Computed values

Q: What does r²SCAN give for cubic K4BiTa3O12 [Im-3m]?
A: The electron DOS effective mass is 0.31 mₑ, the effective DOS N_c (T = 300 K) is 4.3e+18 cm^-3, the energy separation to the next conduction band is 2.18 eV, the effective hole mass is 2.2 mₑ, the hole DOS effective mass is 7.8 mₑ and the N_v at 300 K is 5.4e+20 cm^-3.

Task: estimate the r²SCAN result for cubic LaFeAl3 [Pm-3m].
Answer: optical dielectric constant (real part, 633 nm) 9.5 and imaginary relative permittivity (2nk) at 633 nm 17